DFT results

Task: estimate the SevenNet-l3i5 (machine-learned potential) result for Ag₁₂AuIn₃ (space group P4/mmm).
Answer: unit-cell volume (Z = 1) 301.9 Å³ and volume per atom 18.87 Å³

Q: What does rVV10 give for Sn3Ge2S5Se5 (space group Cm)?
A: The unit-cell volume is 722.0 Å³, the number of formula units Z is 2 and the volume per atom is 24.07 Å³.

Task: estimate the PET-OMat-S (machine-learned potential) result for Si₃Ge₅ (space group P4̄3m).
Answer: unit-cell volume 179.1 Å³ and number of formula units Z 1

Q: What does CAM-B3LYP give for Cd₃Mn₂SeTe₄ (space group I4̄m2) (remark: not the ground state)?
A: The unit-cell volume is 660.4 Å³ and the number of atoms in the cell is 20.

Task: estimate the PET-OMat-S (machine-learned potential) result for H-phase Ti₂AlC.
Answer: unit-cell volume 112.0 Å³ and number of atoms in the cell 8

Task: estimate the r²SCAN result for Ti3Pd2Pt3 (space group Immm).
Answer: unit-cell volume (16 atoms) 245.8 Å³ and volume per atom 15.36 Å³

Task: estimate the r2SCAN+rVV10 result for Sb8Te3 (space group R-3m).
Answer: unit-cell volume (hexagonal axes) 1042 Å³ and number of atoms in the cell 33

Q: What does r²SCAN give for L12 Ni₃Sn (space group Pm3̄m)?
A: The unit-cell volume (Z = 1) is 50.16 Å³.

Task: estimate the HSE06 result for Fe₈Co₂InSn (space group I4/mmm) (remark: doubtful: it relaxed to a cell whose proportions differ from the given one's by over 8%).
Answer: unit-cell volume 336.9 Å³ and number of formula units Z 2

Q: What does r²SCAN give for CaLaAgZn (space group F4̄3m)?
A: The unit-cell volume (Z = 4) is 414.7 Å³.

Task: estimate the r²SCAN result for Ru₉Pt (space group P6̄m2).
Answer: unit-cell volume 137.4 Å³ and number of formula units Z 1

Q: What does PET-MAD-S 1.6 (machine-learned potential) give for Al₇P₄As₃ (space group R3)?
A: The unit-cell volume (hexagonal axes) is 903.7 Å³ and the number of formula units Z is 3.